Computed values

* Pd2P (Fm-3m): PET-OMat-S (machine-learned potential) bulk modulus B0 153 GPa
* SrZn2F6 (10-10) (P-31m, no. 162), terminated by 2 F, with Zn beneath: r²SCAN γ_surf 0.69 J m-2